* wurtzite BeTe in P63mc, temperature: 300: Boltzmann equation in r2SCAN+rVV10 mean lattice thermal conductivity at 300 K by the Boltzmann equation in r2SCAN 64.53 W/(m K), lattice thermal conductivity in r2SCAN with dispersion forces at 300 K in the worst direction 61.5 W/(m K), ratio of the best direction's lattice thermal conductivity to the worst's at 300 K by the Boltzmann equation in r2SCAN 1.07, mean width of the phonons, as a share of their frequency, at 300 K by the Boltzmann equation in r2SCAN 0.22 %, share of the lattice thermal conductivity that is tunnelling between modes at 300 K by the Boltzmann equation in r2SCAN 0.03 %
* CaGe(BO<sub>3</sub>)<sub>2</sub> in R-3, rhombohedral, at 600 K: r2SCAN median free path (heat carriers) 19 nm, median speed (heat carriers) 4.1 km/s, median lifetime (heat carriers) 3.9 ps
* Te<sub>4</sub>As<sub>3</sub>PSe<sub>2</sub> in Cm, monoclinic: HSE06+D3(BJ) mean electron mass 0.11 electron masses
* Ca<sub>2</sub>CuRh<sub>3</sub>O<sub>8</sub> in Cm, monoclinic: PBEsol+U (remark: without LO-TO splitting) top optical phonon 624 cm⁻¹